Simulation summary

* Ni5HfO4(BO3)2 (#62): r²SCAN+U magnetization M 0.00 μB per atom
* ordered SiSe1.5S0.5 (#8), substitutional nitrogen impurity at the selenium site, on the 2a site, fractional coordinates 0.37, 0, 0.09: r²SCAN+rVV10 with HSE06 band edges (remark: further charges may be stable) no. of unpaired e⁻ (charge 0) 1, no. of unpaired e⁻ (charge -1) 0.00
* Sr3Ir4Ga2 (#12): DFT-r2SCAN average volume per atom 22.7 Å³ per atom
* β-As2Te3 (R-3m), Te vacancy, site 6c at 0 0 0.22: DFT-HSE06 (remark: further charges may be stable) (0/2+) defect level above the top of the valence band 0.34 eV, (0/2+) defect level below the bottom of the conduction band 0.18 eV
* Y2IrB6 (#55): DFT-r2SCAN closest B–B contact distance 1.74 Å, Ir–B nearest-neighbor distance 2.35 Å, Y–B nearest-neighbor distance 2.62 Å
* YAu2Al (#166): DFT-r2SCAN average volume per atom 20.2 Å³ per atom
* SrNiO3 (P63mc), -0.75% biaxial strain in the (11-20) plane: WC (remark: doubtful) electron effective mass 1.51 m_e
* CaCoNi2Ga4 (R-3m), (11-20) surface, 10.0 Å film: AM05 work function Φ 3.93 eV